Calculated properties

PBEsol run on SnCu₃ [P6₃/mmc, #194] finished: cell volume V = 111.1 Å³, number of formula units Z = 2
PBEsol run on Ti4Mo3Pt [Pmmm] finished: unit cell volume (8 atoms) = 121.7 Å³, volume per atom = 15.21 Å³
PBE run on Pb₂Ge₃O₈ [C2/m, #12] finished: cell volume (26 atoms) = 370.0 Å³
PBEsol run on RbK2Cl3 [P-3m1] finished: volume of the conventional unit cell (Z = 1) = 191.7 Å³, volume per atom = 31.94 Å³
PBE run on PdSiGe [I-4m2] finished: unit-cell volume (Z = 2) = 106.9 Å³
r2SCAN run on Zr3GeO8 [I-42m] finished: unit cell volume = 264.0 Å³, number of formula units Z = 2
PET-MAD-S 1.6 (machine-learned potential) run on scandium polonide (ScPo) [P6₃/mmc, #194] finished: volume of the conventional unit cell = 111.6 Å³, number of atoms in the cell = 4
r2SCAN run on ZrHf₃Y₃LaO₁₄ [R3̄m, #166] finished: volume of the unit cell (hexagonal axes, 66 atoms) = 876.2 Å³